DFT results

Q: What does HSE06 hybrid DFT give for Cu2Sc2SeSTe2 (space group C2)?
A: The unit cell volume is 355.1 Å³, the number of formula units Z is 2 and the volume per atom is 22.19 Å³.

Q: What does r2SCAN meta-GGA give for NiPt2Sc (space group I4/mmm, #139)?
A: The cell volume V (8 atoms) is 120.1 Å³.

Q: What does MACE-MPA-0 (machine-learned potential) give for α-HGaO2 (space group Pnma)?
A: The unit cell volume (Z = 4) is 136.4 Å³.

Q: What does DFT-LDA give for PdK2S2 (space group Pbam, #55)?
A: The volume of the unit cell is 226.1 Å³ and the number of formula units Z is 2.

Task: estimate the DFT (PBE) result for WZrN2 (space group P-6m2, #187).
Answer: cell volume V (4 atoms) 51.67 Å³ and volume per atom 12.92 Å³

Task: estimate the MACE-MPA-0 (machine-learned potential) result for B2 GaRh.
Answer: unit cell volume (2 atoms) 27.94 Å³

Q: What does GFN1-xTB (tight binding) give for SnSiGe2 (space group Pm, #6)?
A: The conventional cell volume is 100.9 Å³, the number of formula units Z is 1 and the volume per atom is 25.23 Å³.

Q: What does r2SCANh give for Ag8Ge4TeSe4S7 (space group P1)?
A: The unit cell volume is 579.1 Å³, the number of atoms in the cell is 24 and the volume per atom is 24.13 Å³.

Task: estimate the r2SCAN meta-GGA result for GaNiY2 (space group P4/mmm, #123).
Answer: unit cell volume (Z = 1) 84.09 Å³

Q: What does PET-OMat-S+D3(BJ) (machine-learned potential) give for orpiment (As2S3)?
A: The unit cell volume is 443.5 Å³, the number of formula units Z is 4 and the volume per atom is 22.18 Å³.

Q: What does DFT (PBE) give for VTaO5 (space group P2/m, #10)?
A: The volume of the unit cell (14 atoms) is 227.0 Å³ and the volume per atom is 16.21 Å³.

Task: estimate the DFT (PBEsol) result for beta-cristobalite SiO2 (space group I-42d).
Answer: volume of the unit cell (12 atoms) 181.6 Å³ and volume per atom 15.13 Å³

Q: What does r2SCAN meta-GGA give for ZnCdK2F6 (space group Fm-3m, #225)?
A: The volume of the unit cell (40 atoms) is 597.2 Å³.

Task: estimate the r2SCAN+rVV10+SOC result for Zn2CdAs2 (space group R-3m, #166).
Answer: cell volume (hexagonal axes, Z = 3) 320.3 Å³

Task: estimate the SevenNet-0 (machine-learned potential) result for RhNbBaO6 (space group P312, #149).
Answer: unit cell volume (Z = 1) 143.1 Å³

Q: What does HISS give for SnHgLa4AgMg (space group Pmmm, #47)?
A: The unit cell volume (Z = 1) is 243.1 Å³ and the volume per atom is 30.39 Å³.

Q: What does DFT (PBEsol) give for MoNb4Hf (space group Amm2, #38)?
A: The unit cell volume (12 atoms) is 212.2 Å³.

Q: What does r2SCAN meta-GGA give for Y2O2Se (space group I4/mmm, #139)?
A: The unit cell volume is 176.3 Å³, the number of formula units Z is 2 and the volume per atom is 17.63 Å³.

Task: estimate the r2SCAN meta-GGA result for ZnBeGe2N4 (space group I-4, #82).
Answer: unit-cell volume 163.8 Å³, number of formula units Z 2 and volume per atom 10.24 Å³

Q: What does MACE-MPA-0 (machine-learned potential) give for RuYbO3 (space group Pnma, #62)?
A: The unit cell volume is 224.2 Å³, the number of formula units Z is 4 and the volume per atom is 11.21 Å³.

Q: What does r2SCAN+SOC give for ZnPd2MgSr (space group I-4m2, #119)?
A: The cell volume is 207.5 Å³ and the number of formula units Z is 2.

Q: What does rVV10 give for InNbO4 (space group P2/c)?
A: The cell volume V is 150.8 Å³ and the number of atoms in the cell is 12.

Q: What does DFT (PBEsol) give for Ag3Nb5 (space group C2/m, #12)?
A: The cell volume is 276.1 Å³, the number of formula units Z is 2 and the volume per atom is 17.25 Å³.

Task: estimate the PET-OMat-S (machine-learned potential) result for HgCdTl4Si2Se8 (space group P-42m, #111).
Answer: unit-cell volume 458.8 Å³, number of formula units Z 1 and volume per atom 28.67 Å³

Q: What does r2SCAN meta-GGA give for AlPtSi (space group F-43m, #216)?
A: The volume of the unit cell (12 atoms) is 195.0 Å³ and the volume per atom is 16.25 Å³.

Q: What does r2SCAN+rVV10 give for V4AlTe8 (space group F-43m, #216)?
A: The volume of the unit cell (52 atoms) is 1369 Å³ and the volume per atom is 26.32 Å³.

Q: What does r2SCAN meta-GGA give for brookite TiO2 (space group Pbca, #61)?
A: The unit cell volume (Z = 8) is 257.3 Å³.

Task: estimate the r2SCAN meta-GGA result for NbAsS2 (space group P-3m1, #164).
Answer: unit cell volume (Z = 2) 173.3 Å³

Q: What does r2SCAN+rVV10 give for Ga3P3Se2S10 (space group P1, #1)?
A: The unit cell volume is 408.4 Å³ and the number of formula units Z is 1.

Task: estimate the PET-OMat-S (machine-learned potential) result for Fe2LaCeGe2 (space group P4mm, #99).
Answer: unit cell volume (Z = 1) 120.9 Å³

Q: What does DFT (PBEsol) give for LuNi2Al (space group Fm-3m)?
A: The cell volume (Z = 4) is 230.9 Å³.

Task: estimate the r2SCAN+U result for Mn2NiGeO6 (space group R3, #146).
Answer: volume of the unit cell (hexagonal axes) 292.5 Å³ and number of atoms in the cell 30